Computed values

r2SCAN+rVV10 run on Se6Te4Zr5 (space group P-3m1), +0.5% (0001) biaxial strain finished: V/N = 27.9 Å^3/atom
DFT (r2SCAN) run on Kurrol's salt (sodium metaphosphate) (space group P2_1/c) finished: bandgap (r2SCAN, SOC not included) = 5.91 eV
DFT (PBEsol) run on CdAs2 (cadmium diarsenide) (space group P2_1/c), (001) surface plane, d_slab = 8.2 Å (remark: doubtful: the cells may differ in a second way, such as a distortion that only some of them made, so their differences needn't come from the stated change) finished: surface IP = 4.62 eV
r2SCAN+rVV10 run on strontium silver bismuth selenide (SrAgBiSe3) (space group P2_1/m), at a temperature of 300 K finished: force from third-order IFCs as % of that from second-order IFCs at classical thermal displacements = 23, percent 4-phonon contribution to τ⁻¹ of heat-carrying phonons = 11, wave-like tunneling share of κ_L in percent = 24
DFT (r2SCAN) run on Pb3(PO4)2 (space group C2/c) finished: O 2p orbital occupancy per atom = 5.0, DOS-weighted average of E − E_VBM over occupied O 2p states = -2.79 eV
PET-OMat-S (machine-learned potential) run on Rb2Pt3Se4 (space group Fmmm) finished: V/N = 29.3 Å^3/atom
DFT (r2SCAN) run on CdAlAsSe (space group R3m) finished: rms deviation of cadmium atoms from their equilibrium positions along one axis at 0 K = 4.6 pm, rms deviation of cadmium atoms from their equilibrium positions along one axis at 300 K = 13.5 pm
DFT (PBEsol) run on CSi2Sn (space group Fmm2) finished: VRH shear modulus G = 51.79 GPa, VRH-averaged elastic modulus E = 130.9 GPa, polycrystalline Poisson's ratio ν (Hill average) = 0.264, speed of sound (longitudinal, polycrystalline) = 6.292 km s⁻¹, aggregate shear-wave velocity V_S = 3.564 km s⁻¹, Debye temperature from elastic wave velocities = 442.0 K
DFT (r2SCAN) run on Zr-Pt-In compound ZrPtIn2 (space group Cmcm) finished: reflectivity (450 nm) = 50 %, reflectivity (550 nm) = 57 %, reflectivity (633 nm) = 55 %, reflectivity (650 nm) = 55 %
DFT (r2SCAN) run on palladium germanide (Pd13Ge2) (space group P-1) finished: total magnetic moment per atom = 0.00 Bohr magnetons per atom
DFT (r2SCAN) run on hafnium vanadium phosphide (Hf3VP4) (space group P3m1) finished: Hf 5d projected DOS at the Fermi level (states/eV per Hf atom) = 0.40, V 3d projected DOS at the Fermi level (states/eV per V atom) = 0.48, P 3p projected DOS at the Fermi level (states/eV per P atom) = 0.070
DFT (r2SCAN) run on Zr-Sn-Pt compound Zr2SnPt (space group Amm2), m/n superlattice, m = 1, n = 1 finished: mean density of states in a window of roughly ±0.4 eV centred on E_F = 0.877 states/eV per atom
r2SCAN+U run on Mg2FeWO6 (space group P1) (remark: Some of its fitted couplings may be false, so none of these values can be relied on) finished: Weiss temperature = -12 K
B3LYP run on iron vanadium oxide (FeV2O4) (space group Fd-3m) finished: G_iso = 63.6 GPa, polycrystalline Young's modulus E = 170 GPa, aggregate Poisson's ratio = 0.339, elastic constant C11 = 232 GPa, elastic constant C12 = 149 GPa, elastic constant C13 = 149 GPa
DFT (r2SCAN) run on Ta3Lu on amorphous HfO2 (remark: a learned potential made the glass; this method failed a lab check: effective work function on HfO₂) finished: effective work function (EWF) = 3.43 eV
r2SCAN+rVV10 run on C16H20CuMo6N6O22 (space group P-1) finished: depth of the monolayer conduction band minimum below the vacuum level = 2.98 eV, net magnetic moment of the monolayer = 1 μB per formula unit, layer thickness d (between outermost atomic centres) = 11.52 Å, bulk interlayer spacing = 9.28 Å, shortest interatomic distance between layers = 2.06 Å